Calculated properties

Formula & Space group & Method & Volume [Å³ per atom] \\
\hline
tetragonal Pt2NiAl & P4/mmm, no. 123 & r2SCAN & 14 \\